| crystal | space group | functional | remark | result |
|---|---|---|---|---|
| GeCO4 | P2 | PBEsol | - | cell volume (Z = 3) 182.6 Å³ |
| FeBiO3 | R3c | MACE-MPA-0 (machine-learned potential) | not the ground state | cell volume (hexagonal axes, Z = 6) 394.0 Å³ |
| Co3Au3Sb2 | P4mm | PBEsol | - | cell volume 125.6 Å³; number of atoms in the cell 8 |
| Ba2Pd4InGa3 | P-4m2 | r²SCAN | - | cell volume 220.4 Å³; number of formula units Z 1 |
| NbN | P-62m | r²SCAN | - | cell volume (Z = 3) 68.77 Å³; volume per atom 11.46 Å³ |
| FeVMoO7 | R3 | r2SCAN+U | - | cell volume (hexagonal axes, Z = 3) 523.2 Å³ |
| Pd2Co3NiSn8 | P1 | HSE06 | - | cell volume 256.7 Å³; number of formula units Z 1 |
| AuTh4Se3 | I4/mmm | r2SCAN+rVV10 | - | cell volume (16 atoms) 427.7 Å³ |